HfO2 (Pca21), interstitial Si, in the growth that favours it most by r²SCAN with HSE06 band edges → formation energy with Fermi level at valence band top (charge -3) 21.74 eV, formation energy with Fermi level at valence band top (charge -4) 26.44 eV
Sc₃CBi (Pm-3m) by r2SCAN → unscreened plasma energy of free electrons 4.18 eV, lowest plasmon 14.16 eV, sunlight absorbed by an opaque piece 53 %, daylight through a 10 nm film 45 %, mean interband ε2 from 800 to 2500 nm 19
Zr3AuZn3 (Imm2) by r2SCAN → site moments (Au) 0.03 μB
Li2TiV2S6 (C2/m) by r2SCAN → magnetisation 0.25 T, spin polarisation at Fermi level 100 %
NiRhB (C2/m) by r2SCAN → permittivity at 633 nm (ε1) -2.6, permittivity at 633 nm (ε2) 17
ordered InP₀.₅As₀.₅ (R-3m) by PBEsol (remark: without LO-TO splitting) → top optical phonon 356 cm⁻¹
ErTmW₂N₆ (C2/c) by r2SCAN → hole mass (at 9° from c) 0.53 m_e, hole mass (at 9° from the normal to the bc plane) 1.9 m_e, hole mass (along b) 2.7 m_e
GdBiO₃ (R-3) by r2SCAN → isochoric specific heat at 298 K 0.258 J/(g K)
Tl₂Ba₄Cu₂HgO₁₀ (I4/mmm) by r2SCAN → mean spins with what they induce (Cu) 0.59 μB
SrPbTeO6 (P-31c) by r2SCAN → field gradient Vzz (Sr) -2.36 ×10²¹ V/m², field gradient's asymmetry (Sr) 0.00, quadrupole coupling size (Sr) 17.4 MHz, highest NQR line (Sr) 2.90 MHz, field gradient Vzz (Pb) 16.5 ×10²¹ V/m², field gradient's asymmetry (Pb) 0.00
Li₃Nd₂SmTe₆ (C2/m) by r²SCAN+rVV10 (remark: 4f levels left out) → theoretical least direct gap 1.67 eV, theoretical band gap with spin-orbit coupling 0.78 eV, theoretical least direct gap with spin-orbit coupling 1.61 eV
Co₂(AsO₄)Cl (P2₁/m), for T = 600 K by r²SCAN+U → lattice thermal conductivity (a) 2.3 W/(m K), lattice thermal conductivity (b) 2.5 W/(m K), lattice thermal conductivity (c) 1.5 W/(m K)
ZnBe2S3 (Fdd2), S vacancy, site 16b at 0.02 0.42 0.62, in the growth that favours it most by r²SCAN with HSE06 band edges → formation energy with Fermi level in mid gap 1.97 eV
YI₃, neutral vacant Y site in a sheet, 32-atom simulation cell by PBEsol → height between the outermost atoms 5.067 Å, mean outward shift of the defect site's first shell of neighbours -0.044 Å, largest shift of a host atom 1.264 Å
CsCu2PtCl8 (R-3) by HSE06 → sizes of the largest moments within atomic spheres (Cu) 0.39 μB, sizes of the largest moments within atomic spheres (Pt) 0.11 μB
Ti₄Co₃Pd (R-3m) by r2SCAN → bulk modulus 157 GPa